DFT results

compound & symmetry & theory & linear specific heat coefficient γ [mJ/(mol K²)] \\
\hline
VGe$_{2}$ (vanadium germanide) & P6$_{2}$22, No. 180 & PBEsol+DMFT & 8.247 \\
HfNb$_{2}$AlC$_{2}$ (hafnium niobium aluminum carbide) & P6$_{3}$/mmc, No. 194 & PBEsol+DMFT & 4.134 \\